First-principles data

formula; symmetry; theory; result
CsO; Immm; PBEsol; unit cell volume (8 atoms) 203.1 Å³
ZnGe2O5; C2/c; PBEsol; unit cell volume (32 atoms) 364.0 Å³